Calculated properties

We ran r2SCAN on Hf6AuAs2 [P-62m] and found that its permittivity at 633 nm (ε1) is 0.66 and its permittivity at 633 nm (ε2) is 24. We ran r2SCAN on Ti3Mo3B4 [Amm2] and found that its permittivity at 633 nm (ε1) is 7.9 and its permittivity at 633 nm (ε2) is 28. When Au3In2Sn2 [C2/m] is calculated with r2SCAN, the permittivity at 633 nm (ε1) is -24 and the permittivity at 633 nm (ε2) is 22. We ran r2SCAN on URh5Zn2 [I4/mmm] and found that its permittivity at 633 nm (ε1) is 8.3 and its permittivity at 633 nm (ε2) is 35. We ran r2SCAN on Ta14NbSn [Cmmm] and found that its permittivity at 633 nm (ε1) is -4.8 and its permittivity at 633 nm (ε2) is 15. We ran r²SCAN+rVV10 on BaLaIr [R-3m] and found that its permittivity at 633 nm (ε1) is 2.8 and its permittivity at 633 nm (ε2) is 8.3. We ran r2SCAN on NiCuZn2 [Fm-3m] and found that its permittivity at 633 nm (ε1) is -7.9 and its permittivity at 633 nm (ε2) is 7.0. We ran r2SCAN on Sc6TeSe2S3 [C2/m] and found that its permittivity at 633 nm (ε1) is -4.2 and its permittivity at 633 nm (ε2) is 10.